DFT results

[r²SCAN+U] BiCrAsO6 (space group C2): isochoric heat capacity (50 K) = 27.9 J/(mol K), isochoric heat capacity (100 K) = 63.9 J/(mol K), isochoric heat capacity (200 K) = 126.0 J/(mol K), isochoric heat capacity (298 K) = 164.7 J/(mol K), isochoric heat capacity (600 K) = 206.1 J/(mol K), isochoric heat capacity (1000 K) = 216.9 J/(mol K)
[r2SCAN] brannerite-type CdV2O6 (space group C2/m): isochoric heat capacity (50 K) = 26.1 J/(mol K), isochoric heat capacity (100 K) = 70.2 J/(mol K), isochoric heat capacity (200 K) = 131.4 J/(mol K), isochoric heat capacity (298 K) = 165.6 J/(mol K), isochoric heat capacity (600 K) = 204.3 J/(mol K), isochoric heat capacity (1000 K) = 216.9 J/(mol K)
[r2SCAN] co-substituted FeSn (Ag on 6/12 Fe sites, Zn on 1/12 Sn sites) (remark: it fails the test of stability): volume change on forming from the elements = -0.358 %, heat of formation = 0.0791 eV/atom, energy above competing phases = 0.085 eV/atom
[r2SCAN] Y3Zn2Al (space group P-3m1, no. 164): energy above hull = 5 meV/atom, cohesive energy = 3.56 eV/atom, states at Fermi level = 0.70 per eV per atom, unenhanced Sommerfeld coefficient = 9.96 mJ/(mol K²), density = 5.11 g/cm³
[r2SCAN] YRh3B2 (space group P6/mmm): isochoric heat capacity (50 K) = 34.2 J/(mol K), isochoric heat capacity (100 K) = 73.2 J/(mol K), isochoric heat capacity (200 K) = 112.8 J/(mol K), isochoric heat capacity (298 K) = 129.6 J/(mol K), isochoric heat capacity (600 K) = 144.0 J/(mol K), isochoric heat capacity (1000 K) = 147.6 J/(mol K)
[r²SCAN+rVV10] Tl4CrSe4 (space group C2/m, no. 12): energy above hull = 47 meV/atom, cohesive energy = 3.16 eV/atom, states at Fermi level = 0.30 per eV per atom, unenhanced Sommerfeld coefficient = 6.39 mJ/(mol K²), density = 8.37 g/cm³, formation energy with spin-orbit coupling = -0.458 eV/atom
[r²SCAN+rVV10] Rb2Hg2Bi (space group Immm, no. 71): energy above hull = 3 meV/atom, cohesive energy = 1.51 eV/atom, states at Fermi level = 0.30 per eV per atom, unenhanced Sommerfeld coefficient = 3.50 mJ/(mol K²), density = 7.15 g/cm³, formation energy with spin-orbit coupling = -0.383 eV/atom
[r2SCAN] Y4ScAu5 (space group P4/mmm, no. 123): energy above hull = 41 meV/atom, cohesive energy = 4.66 eV/atom, states at Fermi level = 0.53 per eV per atom, unenhanced Sommerfeld coefficient = 12.5 mJ/(mol K²), density = 10.32 g/cm³, formation energy with spin-orbit coupling = -0.927 eV/atom
[r2SCAN] DyGaO3 (space group Pnma, no. 62): vibrational entropy (50 K) = 6.5 J/(mol K), vibrational entropy (100 K) = 24.0 J/(mol K), vibrational entropy (200 K) = 64.0 J/(mol K), vibrational entropy (298 K) = 99.5 J/(mol K), vibrational entropy (600 K) = 175.5 J/(mol K), vibrational entropy (1000 K) = 236.5 J/(mol K)
[r2SCAN] Ag2InBSe4 (space group I-4, no. 82): vibrational entropy (50 K) = 60.8 J/(mol K), vibrational entropy (100 K) = 133.6 J/(mol K), vibrational entropy (200 K) = 239.2 J/(mol K), vibrational entropy (298 K) = 309.6 J/(mol K), vibrational entropy (600 K) = 441.6 J/(mol K), vibrational entropy (1000 K) = 542.4 J/(mol K)
[r²SCAN+rVV10] Zr5P2Te4 (space group R-3m): energy above hull = 26 meV/atom, cohesive energy = 5.55 eV/atom, states at Fermi level = 0.27 per eV per atom, unenhanced Sommerfeld coefficient = 6.9 mJ/(mol K²), density = 6.60 g/cm³, formation energy with spin-orbit coupling = -1.275 eV/atom
[PBEsol+DMFT] Co2Pt (space group Pnma, no. 62), (100) face, 5.1 Å film: electronic heat capacity coefficient γ = 107.04 mJ/(mol K²)
[r²SCAN+rVV10] Sr5In4Bi5 (space group P4nc, no. 104): energy above hull = 33 meV/atom, cohesive energy = 3.11 eV/atom, states at Fermi level = 0.63 per eV per atom, unenhanced Sommerfeld coefficient = 20.7 mJ/(mol K²), density = 6.93 g/cm³, formation energy with spin-orbit coupling = -0.757 eV/atom
[r2SCAN] Ti2Pd2Cu2InGa (space group P-4m2): energy above hull = 27 meV/atom, cohesive energy = 4.26 eV/atom, states at Fermi level = 0.47 per eV per atom, unenhanced Sommerfeld coefficient = 8.88 mJ/(mol K²), density = 8.62 g/cm³
[r2SCAN] Ti3In (space group P21/m, no. 11): energy above hull = 0.0 meV/atom, cohesive energy = 4.31 eV/atom, states at Fermi level = 0.65 per eV per atom, unenhanced Sommerfeld coefficient = 6.08 mJ/(mol K²), density = 5.85 g/cm³
[r2SCAN] Ru2TaIn (space group P4/mmm): energy above hull = 16 meV/atom, cohesive energy = 6.15 eV/atom, states at Fermi level = 0.27 per eV per atom, unenhanced Sommerfeld coefficient = 2.52 mJ/(mol K²), density = 12.85 g/cm³, formation energy with spin-orbit coupling = -0.421 eV/atom